First-principles data

formula & space group & theory & states at Fermi level with spin-orbit coupling [per eV per atom] \\
\hline
Ti6MnBi2 & P-62m & r²SCAN & 0.65 \\